Computed values

In₄SnSe₄ in Pa-3, (111) surface plane | r²SCAN | surface ionisation energy: 5.62 eV
CdI2-type MgI2 in P-3m1, (0001) surface, ending in I over Mg, from the bulk band edges | r²SCAN+rVV10 | surface ionisation energy: 6.63 eV
InAl2PSb2 in P3m1, (11-20) surface, 4.3 Å film | PBEsol | surface ionisation energy: 5.30 eV
In₄N₃As in P3m1, (11-20) surface plane, 7.3-Å-thick slab | r²SCAN | surface ionisation energy: 4.98 eV